Simulation summary

At the r2SCAN meta-GGA level, LiNbO3-type O3PbZn shows a conventional cell volume (hexagonal axes, Z = 6) of 366.5 Å³.

According to HSE06 hybrid DFT, beryllium aluminum oxide [Fd-3m, cubic] has a conventional cell volume of 453.0 Å³ and a number of formula units Z of 8.

At the PET-MAD-S 1.6+D3(BJ) (machine-learned potential) level, C4OS5 [Pc, monoclinic] shows a cell volume V (20 atoms) of 361.8 Å³.

According to WC, CaI2 [P42/mnm] has a conventional cell volume (Z = 2) of 247.7 Å³ and a volume per atom of 41.29 Å³.

At the r2SCAN meta-GGA level, TlHf9TaO21 (thallium hafnium tantalum oxide) [P-1, triclinic] shows a volume of the conventional unit cell (64 atoms) of 780.2 Å³ and a volume per atom of 12.19 Å³.

At the r2SCAN meta-GGA level, KCr20S32 (potassium chromium sulfide) [Cm, monoclinic] shows a conventional cell volume of 2181 Å³, a number of formula units Z of 2 and a volume per atom of 20.58 Å³.

According to r2SCAN+rVV10, Ba(C6H4O2N)(NO3) [P-1] has a cell volume of 407.5 Å³ and a number of atoms in the cell of 36.

According to r2SCAN meta-GGA, Co2N [Pbcn] has a volume of the conventional unit cell (Z = 4) of 106.2 Å³.

According to DFT (PBEsol), BaFe2S3 (barium iron sulfide) [Cmcm, orthorhombic] has a volume of the conventional unit cell of 450.0 Å³ and a number of atoms in the cell of 24.

According to rev-vdW-DF2, AsBrPbSr [R3m, rhombohedral] has a conventional cell volume (hexagonal axes) of 387.8 Å³ and a number of formula units Z of 3.

According to HSE06 hybrid DFT, Cs3KH4 [Cmmm] has a volume of the conventional unit cell (16 atoms) of 486.2 Å³.

According to PET-OMAD-S (machine-learned potential), Hf4MoTa5Si6 (hafnium molybdenum tantalum silicide) [P3, trigonal] has a volume of the conventional unit cell of 262.7 Å³ and a number of formula units Z of 1.

According to DFT (PBE), ZrV3O8 (zirconium vanadium oxide) [P-4m2, tetragonal] has a unit cell volume of 143.0 Å³ and a number of atoms in the cell of 12.

According to DFT (PBE), GeHf5N8 [I-4, tetragonal] has a conventional cell volume (28 atoms) of 415.4 Å³.

According to AM05, Ba2TiRuO6 [Fm-3m] has a cell volume V (Z = 4) of 501.9 Å³ and a volume per atom of 12.55 Å³.

According to HSE06 hybrid DFT, Ba2Ca2Bi2S [Fmmm] has a volume of the unit cell (Z = 4) of 1021 Å³ and a volume per atom of 36.48 Å³.